Computed values

Sc$_4$SiTe$_3$ in No. 13, gap: HSE06, wavelength: 248, period: 100, width: 30, height: 150 by an index that was given by hand (remark: with an index that was given by hand) → wire-grid extinction ratio (ER) at λ = 248 nm 19.4 dB, WGP transmittance at 248 nm 43 %, film RI at 248 nm 1.45, imaginary refractive index k of the film at 248 nm 1.90
ordered GeTe$_{0.5}$S$_{0.5}$ in No. 166 by Meep, on r2SCAN with the gap of HSE06 → wire-grid extinction ratio (ER) at λ = 248 nm 18.4 dB, WGP transmittance at 248 nm 52 %